r2SCAN run on Cs3NpO4(OH)2·3H2O [C2/c, no. 15] finished: minimum oxygen–hydrogen bond distance d_min = 0.97 Å, minimum neptunium–oxygen bond distance d_min = 1.87 Å, minimum cesium–oxygen bond distance d_min = 3.06 Å
r2SCAN run on VTaC2 [R-3m, no. 166] finished: enthalpy of formation = -0.58 eV/atom
vdW-DF-cx run on Li2NaAs [Fm-3m, no. 225] finished: lowest q = 0 optical phonon frequency ν_opt (minus sign if imaginary) = 143.6 1/cm
r2SCAN+rVV10 run on RhTa2Se6 [C2/m, no. 12] finished: reflectivity at 450 nm = 39 %, reflectivity at 550 nm = 35 %, reflectivity at 633 nm = 33 %, reflectivity at 650 nm = 33 %
r2SCAN shifted to the HSE06 gap run on InCa2SbO6 [C2/m, no. 12] finished: refractive index nb at 589 nm = 1.93, refractive index at 589 nm nearly parallel to a* = 1.94, principal refractive index at 589 nm (axis inclined 4° to c) = 1.96
r2SCAN+DMFT at 600 K run on Sr4TaV3O12 [Im-3m], double counting: following, bands: r2scan, kelvin: 600 finished: magnetic-ion character at the poorer band edge in DMFT, set to 0 if gapless or if a wide band determines the gap = 0.00 %
r2SCAN run on SrLa3Ru [Cmmm] finished: average Sr Bader charge = 0.84 e, average La Bader charge = 0.40 e, average Ru Bader charge = -2.03 e
r2SCAN, with independent particles run on GaSr3 [P6_3/m, no. 176] finished: extinction coefficient κ of the film at a wavelength of 365 nm = 1.89, film refractive index at 365 nm = 1.16